Calculated properties

Calculations on Ir2 Pb1 Y5 in I4/mcm, #140 with DFT-r2SCAN yield a net magnetization of 0.023 T and a spin polarisation P(EF) of 6 %.
With DFT-r2SCAN, we obtain for Ag1 Al3 Y6 in P21/m, #11 a net magnetization of 0.028 T and a spin polarisation P(EF) of 8 %.
Calculations on Al6 Co5 Ni1 in Cmmm, #65 with DFT-r2SCAN yield a net magnetization of 0.006 T and a spin polarisation P(EF) of -10 %.
With r2SCAN+U+rVV10, we obtain for Ag1 Br8 V2 in C2/m, #12 a net magnetization of 0.10 T and a spin polarisation P(EF) of 100 %.